Simulation summary

[r²SCAN] Ag₃CuCa₂ (Fmmm, no. 69): Cu 3d electron count per atom (filled states) = 9.9, centre of gravity of the occupied Cu 3d states with respect to the Fermi energy = -2.57 eV, Ag 4d electron count per atom (filled states) = 9.9, centre of gravity of the occupied Ag 4d states with respect to the Fermi energy = -5.08 eV